Calculations on Ba2O6PbSn (space group P4/mmm) with MACE-MPA-0 (machine-learned potential) yield a shear modulus (Hill average) of 65.28 GPa, a Young's modulus (Hill average) of 164.3 GPa, an elastic constant C11 of 214.6 GPa, an elastic constant C12 of 66.41 GPa, an elastic constant C13 of 61.44 GPa and an elastic constant C33 of 212.1 GPa. Calculations on Cu2Ir2MoW3 (space group Pm) with SevenNet-l3i5 (machine-learned potential) yield a shear modulus (Hill average) of 64.82 GPa, a Young's modulus (Hill average) of 180.0 GPa, a Poisson's ratio (Hill average) of 0.388, a longitudinal speed of sound in a polycrystal of 4.659 km/s, a transverse speed of sound in a polycrystal of 1.990 km/s and an elastic Debye temperature of 273.4 K. Calculations on rock-salt SSr with LDA yield a shear modulus (Hill average) of 37.99 GPa, a Young's modulus (Hill average) of 94.04 GPa, an elastic constant C11 of 139.8 GPa, an elastic constant C12 of 19.77 GPa and an elastic constant C44 of 27.73 GPa. Measurements on RbF (Fm-3m) find a shear modulus of 13 GPa (rocksalt), a Young's modulus of 33.35 GPa (NaCl structure, polycrystal, 298 K, Voigt-Reuss-Hill average of single-crystal constants, from single-crystal elastic constants), a C11 of 55.09 GPa (NaCl type, single crystal, 300 K), a C12 of 12.5 GPa (rock salt, single crystal) and a C44 of 9.25 GPa (rocksalt). Calculations on rock-salt RbF (space group Fm-3m) with PBE yield a shear modulus (Hill average) of 13.30 GPa, a Young's modulus (Hill average) of 33.89 GPa, an elastic constant C11 of 50.03 GPa, an elastic constant C12 of 12.53 GPa, an elastic constant C44 of 10.53 GPa and a highest zone-centre vibration of the computed cell of 162.8 cm⁻¹. Calculations on Mg2O6SiTi (space group R3) with rigid-ion Morse (force field) yield a shear modulus (Hill average) of 79.08 GPa, a Young's modulus (Hill average) of 206.5 GPa, a highest zone-centre vibration of the computed cell of 857.1 cm⁻¹, an energy of mixing from MgTiO3 and MgSiO3 in the R-3 structure of 18.79 meV/atom, a Poisson's ratio (Hill average) of 0.306 and a longitudinal speed of sound in a polycrystal of 8.742 km/s. With PET-OMAD-S (machine-learned potential), we obtain for Y2ScAlN4 (space group R-3m) a shear modulus (Hill average) of 107.1 GPa, a Young's modulus (Hill average) of 269.2 GPa, an elastic constant C11 of 323.9 GPa, an elastic constant C12 of 122.3 GPa, an elastic constant C13 of 96.50 GPa and an elastic constant C33 of 379.9 GPa. With PET-OMAD-S (machine-learned potential), we obtain for antiperovskite CInSc3 a shear modulus (Hill average) of 80.35 GPa, a Young's modulus (Hill average) of 189.9 GPa, an elastic constant C11 of 212.2 GPa, an elastic constant C12 of 43.02 GPa, an elastic constant C44 of 77.66 GPa and a Poisson's ratio (Hill average) of 0.182. With PET-OMAD-S (machine-learned potential), we obtain for BeZn2Cu3 (space group P-3m1) a shear modulus (Hill average) of 34.63 GPa, a Young's modulus (Hill average) of 95.45 GPa, a highest zone-centre vibration of the computed cell of 329.7 cm⁻¹, an energy of mixing from BeCu and ZnCu in the Pm-3m structure of 49.58 meV/atom, a Poisson's ratio (Hill average) of 0.378 and a longitudinal speed of sound in a polycrystal of 4.712 km/s.